First-principles data

According to r2SCAN+U, BeMnO2 (I-42d, tetragonal) (temperature: 300, grain: 20) has a 4-phonon to total scattering rate ratio τ_4ph⁻¹/τ_tot⁻¹ for heat-carrying modes (phonon BTE, r2SCAN+U, 300 K) of 5.9 % and a MFP above which phonons contribute half of κ_L at 300 K from the Boltzmann transport equation with r²SCAN+U of 100.1 nm.